Simulation summary

Formula  Space group  Theory  min. optical phonon freq. at Γ (imag. as negative) [cm⁻¹]  Mean linear expansion coefficient α at 300 K [10⁻⁶/K]  Grüneisen constant γ at 300 K  Molar heat capacity at constant pressure and 300 K [J/(mol K)]  Entropy at 298.15 K [J/(mol K)]
orthorhombic Ge3O8Si  Cmmm, orthorhombic  GGA-PBEsol  167.6  5.180  1.217  199.8  149.5